| Crystal | Symmetry | Case | Method | Remark | E$_{ads}$(H) from HSE06 [eV] |
|---|---|---|---|---|---|
| MgCd$_2$O$_3$ | P$\bar{3}$m1, no. 164 | (01$\bar{1}$2) slab | the study of adsorption in HSE06 (starting from r2SCAN's structures) | at this coverage | -0.165 |